Computed values

r2SCAN with HSE06 band edges gives N on O's site in AgIr(SO4)2 (C2/m) (site 8j at 0.02 0.26 0.29, in the growth that favours it most) a formation energy with Fermi level in mid gap of 2.63 eV.